Computed values

| crystal | space group | theory | result |
|---|---|---|---|
| CaAgF3 | R3c | r2SCAN | unit cell volume (hexagonal axes) 464.7 Å³; number of formula units Z 6 |
| BaZrAs2O8 | P-3 | SevenNet-0 (machine-learned potential) | unit cell volume (12 atoms) 199.8 Å³; volume per atom 16.65 Å³ |
| Cd3HgS4 | Pm-3m | SevenNet-0 (machine-learned potential) | unit cell volume 169.1 Å³; number of atoms in the cell 8 |
| copper(I) oxide | Pn-3m | PBE | unit cell volume (Z = 2) 79.98 Å³; volume per atom 13.33 Å³ |
| PtZr3S6Se2 | R-3m | r²SCANh | unit cell volume (hexagonal axes) 840.2 Å³; number of atoms in the cell 36 |
| ScYN2 | C2 | r2SCAN | unit cell volume 313.3 Å³; number of atoms in the cell 24 |
| Zr2NbC | P6_3/mmc | r2SCAN | unit cell volume (8 atoms) 139.8 Å³ |
| gold | R-3m | vdW-DF-C09 | unit cell volume (hexagonal axes, 9 atoms) 154.1 Å³ |